First-principles data

## non-crystalline Al0.38Si0.28Sr0.2Hf0.14O1.13N0.32
r2SCAN+rVV10 results
remark: a learned potential made the glass
isochoric specific heat capacity from harmonic phonons at 500 K: 0.612 J/(g K)
isochoric specific heat capacity from harmonic phonons at 600 K: 0.642 J/(g K)

## amorphous As30S70
r2SCAN+rVV10 results
remark: a learned potential made the glass
isochoric specific heat capacity from harmonic phonons at 500 K: 0.532 J/(g K)
isochoric specific heat capacity from harmonic phonons at 600 K: 0.538 J/(g K)

## amorphous Si54B27Zn14Ca5 oxide
r2SCAN+rVV10 results
remark: a learned potential made the glass
isochoric specific heat capacity from harmonic phonons at 500 K: 0.927 J/(g K)
isochoric specific heat capacity from harmonic phonons at 600 K: 0.989 J/(g K)

## amorphous Ge32As24Te44
r2SCAN+rVV10 results
remark: a learned potential made the glass
isochoric specific heat capacity from harmonic phonons at 500 K: 0.253 J/(g K)
isochoric specific heat capacity from harmonic phonons at 600 K: 0.254 J/(g K)

## amorphous germanium-antimony-selenium-sulfur (10 at.% Ge, 28 at.% Sb, 52 at.% Se and 10 at.% S)
r2SCAN+rVV10 results
remark: a learned potential made the glass
isochoric specific heat capacity from harmonic phonons at 100 K: 0.206 J/(g K)
isochoric specific heat capacity from harmonic phonons at 150 K: 0.243 J/(g K)
isochoric specific heat capacity from harmonic phonons at 200 K: 0.261 J/(g K)
isochoric specific heat capacity from harmonic phonons at 250 K: 0.271 J/(g K)
isochoric specific heat capacity from harmonic phonons at 300 K: 0.277 J/(g K)
isochoric specific heat capacity from harmonic phonons at 400 K: 0.283 J/(g K)

## glassy Si-Ti-O (cation ratio Si:Ti = 88:12)
r2SCAN+rVV10 results
remark: a learned potential made the glass; the cells have voids
isochoric specific heat capacity from harmonic phonons at 500 K: 0.945 J/(g K)
isochoric specific heat capacity from harmonic phonons at 600 K: 1.01 J/(g K)

## amorphous Al₃₂.₃Si₆.₉Y₃.₉O₃₄.₇N₂₂.₂
r2SCAN+rVV10 results
remark: a learned potential made the glass
isochoric specific heat capacity from harmonic phonons at 500 K: 0.905 J/(g K)
isochoric specific heat capacity from harmonic phonons at 600 K: 0.956 J/(g K)

## amorphous Si₃₁.₅Ca₂.₇O₆₅.₈
r2SCAN+rVV10 results
remark: a learned potential made the glass
isochoric specific heat capacity from harmonic phonons at 500 K: 0.959 J/(g K)
isochoric specific heat capacity from harmonic phonons at 600 K: 1.02 J/(g K)